formula	symmetry	theory	result
O₆RhSb₂	P4₂/mnm, No. 136	r²SCAN	E above hull 85 meV atom⁻¹; cohesive energy per atom 4.35 eV/atom; N(EF) 0.21 per eV per atom; bare Sommerfeld coefficient 4.50 mJ/(mol K²); ρ_calc 6.87 g/cm³; formation enthalpy with spin-orbit coupling -1.276 eV/atom
AlMg₂Sc	Pmmm, No. 47	r²SCAN	E above hull 39 meV atom⁻¹; cohesive energy per atom 2.96 eV/atom; N(EF) 0.43 per eV per atom; bare Sommerfeld coefficient 4.04 mJ/(mol K²); ρ_calc 2.44 g/cm³
AlB₄Pu	Pbam, No. 55	r²SCAN	E above hull 19 meV atom⁻¹; cohesive energy per atom 5.75 eV/atom; N(EF) 0.11 per eV per atom; bare Sommerfeld coefficient 1.56 mJ/(mol K²); ρ_calc 8.49 g/cm³; formation enthalpy with spin-orbit coupling -0.488 eV/atom
SrPtAuGa2	P4/nmm	r²SCAN	E above hull 26 meV atom⁻¹; cohesive energy per atom 4.09 eV/atom; N(EF) 0.48 per eV per atom; bare Sommerfeld coefficient 5.60 mJ/(mol K²); ρ_calc 10.02 g/cm³; formation enthalpy with spin-orbit coupling -0.774 eV/atom
Au₂Mg₅	C2/c, No. 15	r²SCAN	E above hull 24 meV atom⁻¹; cohesive energy per atom 2.64 eV/atom; N(EF) 0.31 per eV per atom; bare Sommerfeld coefficient 5.04 mJ/(mol K²); ρ_calc 6.04 g/cm³; formation enthalpy with spin-orbit coupling -0.461 eV/atom
AuRh₂Sc₂	P4/mbm, No. 127	r²SCAN	E above hull 102 meV atom⁻¹; cohesive energy per atom 5.30 eV/atom; N(EF) 0.51 per eV per atom; bare Sommerfeld coefficient 6.00 mJ/(mol K²); ρ_calc 9.42 g/cm³; formation enthalpy with spin-orbit coupling -0.834 eV/atom
Mn2Co2Ir2AlSi	P-4m2	r²SCAN	E above hull 37 meV atom⁻¹; cohesive energy per atom 5.39 eV/atom; N(EF) 0.33 per eV per atom; bare Sommerfeld coefficient 6.24 mJ/(mol K²); ρ_calc 11.06 g/cm³; formation enthalpy with spin-orbit coupling -0.584 eV/atom
Fe₃Ga₂Mn₃	Pmmm, No. 47	r²SCAN	E above hull 35 meV atom⁻¹; cohesive energy per atom 3.78 eV/atom; N(EF) 0.40 per eV per atom; bare Sommerfeld coefficient 7.60 mJ/(mol K²); ρ_calc 7.50 g/cm³